Computed values

rock-salt YC
functional: DFT (r2SCAN)
total magnetic moment: 0.00 μB per formula unit

SrScO2 (space group Fd-3m)
functional: DFT (r2SCAN)
total magnetic moment: 0.00 μB per formula unit

OsSn (space group P213)
functional: DFT (r2SCAN)
total magnetic moment: 0.00 μB per formula unit

Sc3Co3Sn2Ge (space group P-62m)
functional: DFT (r2SCAN)
total magnetic moment: 0.00 μB per formula unit